First-principles data

Crystal, Space group, Theory, Result
Sc5In6, "Immm, #71", r2SCAN, mean Bader basin volume (Sc) 13.4 Å³; mean Bader basin volume (In) 31.7 Å³
InSb2Se, C2/m, HSE06+SOC, "undoped conductivity over relaxation time (third, 300 K) 0.029 ×10¹⁸ per Ω m s; undoped conductivity over relaxation time (third, 600 K) 0.35 ×10¹⁸ per Ω m s; undoped conductivity over relaxation time (third, 900 K) 1.0 ×10¹⁸ per Ω m s"